First-principles data

HSE gives trigonal PdTe2 (P-3m1) a unit-cell volume of 73.35 Å³, a number of formula units Z of 1 and a volume per atom of 24.45 Å³. r2SCAN+rVV10 gives monoclinic LiCa3AlAs2Se2 (P2_1/c) a unit-cell volume of 831.2 Å³ and a number of atoms in the cell of 36. r2SCAN+rVV10 predicts that cubic AlN (F-43m) has a unit-cell volume of 83.12 Å³ and a number of atoms in the cell of 8. HSE03 predicts that monoclinic Zr2GaC (C2/m) has a unit-cell volume of 134.6 Å³, a number of atoms in the cell of 8 and a volume per atom of 16.82 Å³. r²SCAN predicts that Ti6In2N (P-3m1) has a unit-cell volume of 146.1 Å³, a number of formula units Z of 1 and a volume per atom of 16.23 Å³. r²SCAN gives tetragonal GeS2 (P4_12_12) a unit-cell volume (12 atoms) of 286.6 Å³. r²SCAN gives orthorhombic HfTi5Pd6 (Cmmm) a unit-cell volume of 380.4 Å³, a number of atoms in the cell of 24 and a volume per atom of 15.85 Å³. r²SCAN predicts that cubic TaCoGe (F-43m) has a unit-cell volume of 181.7 Å³, a number of atoms in the cell of 12 and a volume per atom of 15.14 Å³. AM05 gives TaNi3 (P21/m) a unit-cell volume (Z = 4) of 189.4 Å³ and a volume per atom of 11.84 Å³. r²SCAN predicts that orthorhombic BaMg5In2 (Immm) has a unit-cell volume of 444.0 Å³, a number of formula units Z of 2 and a volume per atom of 27.75 Å³. rev-vdW-DF2 gives trigonal WMoS4 (P-3m1) a unit-cell volume of 215.3 Å³, a number of atoms in the cell of 12 and a volume per atom of 17.94 Å³. GGA-PBEsol predicts that monoclinic Pd3NiGe4 (Pm) has a unit-cell volume of 121.5 Å³ and a number of atoms in the cell of 8. LAK predicts that trigonal Mo2N (P-31m) has a unit-cell volume (9 atoms) of 113.5 Å³. GGA-PBE gives rhombohedral K6Te5 (R-3) a unit-cell volume (hexagonal axes, Z = 3) of 1505 Å³. PET-OMat-S (machine-learned potential) predicts that tetragonal ScPtZn (I4mm) has a unit-cell volume of 102.1 Å³, a number of atoms in the cell of 6 and a volume per atom of 17.01 Å³. HSE gives orthorhombic Ag3PtCu2Al2 (Fmmm) a unit-cell volume of 479.2 Å³, a number of formula units Z of 4 and a volume per atom of 14.97 Å³.